First-principles data

We ran OFR2 on Ti2AlC (R-3m) and found that its calculated band gap E_g is 0.00 eV. Experiment gives Ti2AlC (MAX phase) a band gap of 0 eV (metallic, no gap). We ran r²SCAN on Ho2ZnS4 (Pnma) (remark: 4f levels left out) and found that its calculated min. direct gap is 2.74 eV. We ran r²SCAN on CrB-type NbB (Cmcm, No. 63) and found that its E_form is -0.85 eV atom⁻¹. We ran HSE on a Si-on-C antisite defect paired with an O atom occupying a C lattice site (SiC–OC) in 4H-SiC and found that its E_bind (> 0 is attractive) for p-type limit, E_F = E_v is -0.19 eV, its E_bind (> 0 is attractive) for E_F = E_v + E_g/2 is 0.11 eV, its E_bind (> 0 is attractive) for n-type limit, E_F = E_c is 1.42 eV and its E_bind (> 0 is attractive) for neutral pair from neutral constituents is 1.42 eV. When Mo₁₃W₃ (Amm2, No. 38) is calculated with r²SCAN, the atomic volume is 15.7 A^3/atom. We ran r²SCAN on Y₂CaS₃O (Cm, No. 8) and found that its static relative permittivity is 13.1. When Fe₇Si₄O₁₆ (P2₁/c, No. 14) is calculated with r2SCAN+U, the ΔE_hull is 19 meV per atom and the density is 4.25 g/cm³. We ran r²SCAN on WCaON₂ (P1, No. 1) and found that its E_coh with spin-orbit coupling is 6.00 eV atom⁻¹. We ran GGA-PBEsol on Cd3Hg3TeS3Se2 (Cm) and found that its atomic volume is 27.5 A^3/atom. We ran r2SCAN with spin–orbit coupling on PbNa₂I₄ (Cmmm, No. 65) and found that its magnitude of the valence-band spin splitting is 0.00 meV, its spin-splitting parameter α of the valence band is 0.00 eV Å, its conduction-band spin splitting is 0.00 meV and its spin-splitting parameter α of the conduction band is 0.00 eV Å. We ran r²SCAN on K3NpO4(OH)2·2H2O (P21/c) and found that its second-order elastic constant C11 is 50.1 GPa, its second-order elastic constant C12 is 19.0 GPa, its second-order elastic constant C13 is 28.1 GPa, its second-order elastic constant C22 is 57.6 GPa, its second-order elastic constant C23 is 20.4 GPa and its second-order elastic constant C33 is 68.4 GPa. We ran r²SCAN on Eu2ZnP2 (Cmc21) and found that its mean net atomic charge of Eu from Bader analysis is 1.35 e, its mean net atomic charge of Zn from Bader analysis is 0.41 e and its mean net atomic charge of P from Bader analysis is -1.55 e.